Simulation summary

[LDA] BiSn2MgAs in No. 36 (remark: doubtful: it includes the strain energy of another functional's geometry): excess enthalpy over a mechanical mixture of Cmc21 MgSn2As2 and Cmc21 MgSn2Bi2 = 17.94 meV per atom